Simulation summary

formula & space group & system & theory & remark & result & experiment \\
\hline
Hg3SSe2 & P3m1 & -2.4% uniaxial strain along [11-20] & PBEsol & - & lowest zone-center optical phonon frequency (negative if imaginary) 15.94 cm⁻¹ & - \\
SnAl$_{4}$Pt & P4/mmm & - & BEEF-vdW & - & lowest zone-center optical phonon frequency (negative if imaginary) 71.75 cm⁻¹ & - \\
ULi$_{4}$Na$_{2}$O$_{6}$ & P$\bar{3}$m1 & - & PBEsol+U+D3(BJ) & - & lowest zone-center optical phonon frequency (negative if imaginary) -172.7 cm⁻¹ & - \\
orthorhombic Cu$_{2}$GeSe$_{3}$ & - & -0.5% isotropic strain within the (001) plane & r2SCAN & - & lowest zone-center optical phonon frequency (negative if imaginary) 52.81 cm⁻¹ & - \\
ordered Rb₀.₇₅K₀.₂₅I & Cmmm, #65 & - & r2SCAN & - & lowest zone-center optical phonon frequency (negative if imaginary) 25.86 cm⁻¹; average electronic part of the relative permittivity 2.663; orientationally averaged refractive index in the long-wavelength limit 1.632 & - \\
A-type Y2O3 & P-3m1 & +5.4% shear strain between [0001] and [11-20] & PBEsol & - & lowest zone-center optical phonon frequency (negative if imaginary) 138.0 cm⁻¹; average electronic part of the relative permittivity 4.505; orientationally averaged refractive index in the long-wavelength limit 2.123 & unstrained Y2O3 (Ia-3): electronic permittivity 3.64, refractive index 1.92 (at 589 nm) \\
L12 Ni3Ge & Pm-3m & -3% biaxial strain in the (111) plane & r2SCAN & - & lowest zone-center optical phonon frequency (negative if imaginary) 162.9 cm⁻¹ & - \\
In2C3N6 & C2/m & -1.5% uniaxial strain along [100] & r2SCAN & - & lowest zone-center optical phonon frequency (negative if imaginary) 91.78 cm⁻¹ & - \\
HgZn$_{2}$CdSeTe$_{3}$ & Cm & +2% isotropic strain within the (001) plane & r2SCAN & - & lowest zone-center optical phonon frequency (negative if imaginary) 24.02 cm⁻¹ & - \\
SnC$_{2}$N$_{2}$Te$_{2}$ & P$\bar{1}$ & - & rVV10 & - & lowest zone-center optical phonon frequency (negative if imaginary) 27.84 cm⁻¹ & - \\
TlTeH & P$\bar{1}$ & - & r²SCAN+rVV10 & doubtful: it relaxed to a cell whose proportions differ from the given one's by over 8% & lowest zone-center optical phonon frequency (negative if imaginary) 13.27 cm⁻¹ & - \\
Mo$_{2}$Si & I4/mcm & +1.8% [100]/[001] shear strain & HSE06 & - & lowest zone-center optical phonon frequency (negative if imaginary) 131.1 cm⁻¹ & - \\
Mo$_{3}$NbC$_{2}$N$_{2}$ & P$\bar{3}$m1 & - & PBEsol & - & lowest zone-center optical phonon frequency (negative if imaginary) 139.5 cm⁻¹ & - \\
MoNi & P21/m & - & EAM (force field) & - & lowest zone-center optical phonon frequency (negative if imaginary) 72.98 cm⁻¹ & - \\
Al$_{5}$Sb$_{3}$As$_{2}$ & Cm & +0.75% isotropic strain within the (001) plane & SevenNet-0 (machine-learned potential) & - & lowest zone-center optical phonon frequency (negative if imaginary) 63.66 cm⁻¹ & - \\
thortveitite-type Sc2Ge2O7 & C2/m & +1.5% biaxial strain in the (100) plane & r2SCAN & - & lowest zone-center optical phonon frequency (negative if imaginary) -25.76 cm⁻¹; average electronic part of the relative permittivity 3.576; orientationally averaged refractive index in the long-wavelength limit 1.891 & unstrained Sc2Ge2O7 (C2/m): refractive index 1.847 \\
WNbS$_{3}$Se & P3m1 & - & r²SCAN+D3(BJ) & - & lowest zone-center optical phonon frequency (negative if imaginary) 25.49 cm⁻¹ & - \\
SnZn$_{2}$SiO$_{6}$ & R3 & - & r²SCAN+D3(BJ)-ATM & - & lowest zone-center optical phonon frequency (negative if imaginary) 113.1 cm⁻¹; average electronic part of the relative permittivity 4.022; orientationally averaged refractive index in the long-wavelength limit 2.005; refractive index difference n$_{e}$ − n$_{o}$ -0.033 & - \\
InAgNi$_{4}$ & Cmmm & - & MACE-MPA-0 (machine-learned potential) & - & lowest zone-center optical phonon frequency (negative if imaginary) 88.63 cm⁻¹ & - \\
Ti$_{2}$GeO & R3m & - & PBEsol & - & lowest zone-center optical phonon frequency (negative if imaginary) 107.5 cm⁻¹ & - \\
PtRu$_{2}$Y$_{3}$ & P4/mmm & - & PBEsol & - & lowest zone-center optical phonon frequency (negative if imaginary) 65.20 cm⁻¹; 300 K lattice-scattering resistivity in the basal plane 8.593 μΩ·cm; phonon-induced electrical resistivity in the c direction at 300 K 5.304 μΩ·cm; total EPC strength λ 0.134; electronic mean free path at T = 300 K 23.72 nm & - \\
Al$_{2}$In$_{4}$AsPSb$_{4}$ & C2 & pressurized to 1 GPa & SevenNet-l3i5 (machine-learned potential) & - & lowest zone-center optical phonon frequency (negative if imaginary) 34.63 cm⁻¹ & - \\
SrCa5Se6 & C2/m & - & PET-OMat-S (machine-learned potential) & - & lowest zone-center optical phonon frequency (negative if imaginary) 95.77 cm⁻¹; average lattice thermal conductivity at 300 K 6.171 W/m·K; κ$_{l}$,avg (300 K, no isotope scattering) 6.395 W/m·K & - \\
Li$_{5}$PS & P4/mmm & under uniaxial strain of +1.6% in the [001] direction, other dimensions fixed & r²SCAN+D3(BJ)-ATM & - & lowest zone-center optical phonon frequency (negative if imaginary) 171.0 cm⁻¹; average electronic part of the relative permittivity 5.189; orientationally averaged refractive index in the long-wavelength limit 2.278; refractive index difference n$_{e}$ − n$_{o}$ -0.010 & - \\